Simulation summary

* Sc6IrAg5 (space group Immm): DFT (r2SCAN) spectral position of the reflectivity minimum 480 nm, reflectivity at the dip 33 %
* YCu2Zn3 (space group P6/mmm): DFT (r2SCAN) spectral position of the reflectivity minimum 430 nm, reflectivity at the dip 32 %
* Ca2Pt6ZnB (space group R-3m): DFT (r2SCAN) spectral position of the reflectivity minimum 530 nm, reflectivity at the dip 51 %
* La4IrPtI2 (space group P2/m): r²SCAN+rVV10 spectral position of the reflectivity minimum 480 nm, reflectivity at the dip 24 %
* Sc6BiAs2Te3 (space group C2/m): DFT (r2SCAN) spectral position of the reflectivity minimum 580 nm, reflectivity at the dip 33 %
* La4CoBi (space group C2/m): DFT (r2SCAN) spectral position of the reflectivity minimum 480 nm, reflectivity at the dip 48 %
* CaLa6Se8 (space group Fm-3m): r²SCAN+rVV10 spectral position of the reflectivity minimum 680 nm, reflectivity at the dip 9 %
* ZrNiPdAl5 (space group I4mm): DFT (r2SCAN) spectral position of the reflectivity minimum 430 nm, reflectivity at the dip 48 %
* Y5HfIr6 (space group Cmmm): DFT (r2SCAN) spectral position of the reflectivity minimum 470 nm, reflectivity at the dip 33 %
* Sc4AuC2Sb (space group P-6m2): DFT (r2SCAN) spectral position of the reflectivity minimum 740 nm, reflectivity at the dip 38 %
* Ca2Sc2Ge2O (space group I4/mmm): DFT (r2SCAN) spectral position of the reflectivity minimum 520 nm, reflectivity at the dip 35 %
* half-Heusler MgPtSb: DFT (r2SCAN) spectral position of the reflectivity minimum 540 nm, reflectivity at the dip 14 %
* Y5TeSe5 (space group C2/m): r²SCAN+rVV10 spectral position of the reflectivity minimum 580 nm, reflectivity at the dip 7 %
* Sr5Pt2Sn (space group I4/mcm): DFT (r2SCAN) spectral position of the reflectivity minimum 430 nm, reflectivity at the dip 35 %
* Hf3Te2 (space group I4/mmm): r²SCAN+rVV10 spectral position of the reflectivity minimum 600 nm, reflectivity at the dip 34 %